Computed values

At the vdW-DF-C09 level, Zr$_{4}$IrGa [#97] shows a unit cell volume of 234.4 Å³ and a number of formula units Z of 2.

At the r2SCAN meta-GGA level, Li$_{2}$CuSiO$_{4}$ [#15] shows a unit cell volume (32 atoms) of 325.8 Å³.

According to r2SCAN+rVV10, C$_{27}$H$_{29}$NO$_{6}$S [#1] has a cell volume (64 atoms) of 574.7 Å³ and a volume per atom of 8.980 Å³.

At the rev-vdW-DF2 level, NbReS$_{4}$ [#187] shows a conventional cell volume (6 atoms) of 110.2 Å³.

According to rSCAN, NaGaSi [#194] has a unit-cell volume (6 atoms) of 137.4 Å³.

At the SevenNet-l3i5 (machine-learned potential) level, Ta$_{2}$PdAuAl$_{2}$ [#12] shows a cell volume (12 atoms) of 196.7 Å³.

According to r2SCAN+U, FeBr2 [C2/m] has a cell volume of 162.5 Å³ and a number of formula units Z of 2.

According to GFN1-xTB (tight binding), SnSi$_{4}$C$_{5}$ [#8] has a volume of the conventional unit cell of 232.0 Å³, a number of formula units Z of 2 and a volume per atom of 11.60 Å³.

According to HSE06 hybrid DFT, zinc thiogallate [#121] has a volume of the unit cell of 295.3 Å³ and a number of atoms in the cell of 14.

At the r2SCAN+D3(BJ) level, Hf$_{2}$SnS$_{4}$Se$_{2}$ [#8] shows a unit cell volume of 427.7 Å³ and a number of formula units Z of 2.

According to r2SCAN meta-GGA, Mo2Co3Ir3 [P-6m2] has a cell volume V (8 atoms) of 106.0 Å³.

At the r2SCAN+U level, FeInHf$_{2}$O$_{6}$ [#14] shows a volume of the conventional unit cell of 1098 Å³, a number of formula units Z of 8 and a volume per atom of 13.72 Å³.